Calculated properties

trigonal CaMgTe2 (P3m1, trigonal)
functional: PET-MAD-S 1.6 (machine-learned potential)
unit cell volume (Z = 1): 155.4 Å³

Be4TeSe3 (R3m)
functional: r2SCAN+rVV10
unit cell volume (hexagonal axes): 440.9 Å³
number of atoms in the cell: 24